Simulation summary

CoP in P63/mmc was studied in r2SCAN, where its unit cell volume (4 atoms) equals 46.86 Å³ and its volume per atom equals 11.72 Å³.